First-principles data

Formula & Space group & Case & measured & Method & Result \\
\hline
Co2GaGe2 & P3m1 & - & - & r2SCAN meta-GGA & density ρ 8.28 g/cm^3; cohesive energy E$_c$ 4.09 eV per atom; DOS at the Fermi level 0.348 per eV per atom \\
NO2 & P63mc & - & NO2 (solid, Im-3): density 1.979 g/cm³ (78 K) & r2SCAN+D4 & density ρ 1.97 g/cm^3; energy relative to competing phases 110 meV per atom \\
La$_2$MnI & P$\bar{6}$m2, no. 187 & - & - & DFT (PBE) & density ρ 6.05 g/cm^3; cohesive energy E$_c$ 3.63 eV per atom; DOS at the Fermi level 1.21 per eV per atom \\
perovskite MnVO$_3$ & - & - & - & r2SCAN meta-GGA & density ρ 4.77 g/cm^3; cohesive energy E$_c$ 5.67 eV per atom \\
C15 EuPd$_2$ & - & - & - & r2SCAN meta-GGA & density ρ 10.36 g/cm^3; cohesive energy E$_c$ 4.21 eV per atom; DOS at the Fermi level 0.62 per eV per atom \\
ThSc$_2$W$_2$Al$_{18}$ & Fd$\bar{3}$m, no. 227 & - & - & r2SCAN meta-GGA & density ρ 4.99 g/cm^3; energy relative to competing phases 51 meV per atom; cohesive energy E$_c$ 4.39 eV per atom; DOS at the Fermi level 0.48 per eV per atom \\
Mg$_5$Po$_3$Te$_2$ & Cmc2$_1$, no. 36 & - & - & r2SCAN+rVV10 & density ρ 4.74 g/cm^3; energy relative to competing phases 1 meV per atom; cohesive energy E$_c$ 2.99 eV per atom \\
manganese antimony nitride (Mn$_3$SbN) & P$\bar{4}$m2, no. 115 & - & - & r2SCAN meta-GGA & density ρ 6.70 g/cm^3; energy relative to competing phases 30 meV per atom; cohesive energy E$_c$ 3.76 eV per atom; DOS at the Fermi level 0.15 per eV per atom \\
Nb$_3$Re & Fm$\bar{3}$m, no. 225 & - & - & r2SCAN meta-GGA & density ρ 11.41 g/cm^3; energy relative to competing phases 5 meV per atom; cohesive energy E$_c$ 6.94 eV per atom; DOS at the Fermi level 0.65 per eV per atom \\
Y$_5$Mo$_2$O$_{12}$ & C2/m, no. 12 & - & - & r2SCAN meta-GGA & density ρ 5.50 g/cm^3; energy relative to competing phases -34 meV per atom; cohesive energy E$_c$ 6.82 eV per atom \\
Ba$_3$Bi$_2$ThO$_9$ & Cc, no. 9 & non-spin-polarized & - & r2SCAN meta-GGA & density ρ 7.75 g/cm^3; cohesive energy E$_c$ 5.35 eV per atom \\
Cs$_2$TiCl$_4$ & Cmcm, no. 63 & - & - & r2SCAN meta-GGA & density ρ 3.31 g/cm^3; energy relative to competing phases 23 meV per atom; cohesive energy E$_c$ 3.71 eV per atom \\
LaCuTeSe & P3m1 & - & - & r2SCAN meta-GGA & density ρ 6.00 g/cm^3; cohesive energy E$_c$ 4.49 eV per atom \\
Ho$_3$Mg$_3$PdIn$_2$H & Amm2, no. 38 & - & - & r2SCAN meta-GGA & density ρ 7.03 g/cm^3; DOS at the Fermi level 0.399 per eV per atom \\
SrLaPt & Cmcm, no. 63 & - & - & DFT (PBE) & density ρ 6.72 g/cm^3; energy relative to competing phases 28 meV per atom; cohesive energy E$_c$ 4.54 eV per atom; DOS at the Fermi level 0.90 per eV per atom \\
LaZnPO & P4/nmm, no. 129 & - & - & r2SCAN meta-GGA & density ρ 5.76 g/cm^3; energy relative to competing phases -112 meV per atom; cohesive energy E$_c$ 4.99 eV per atom \\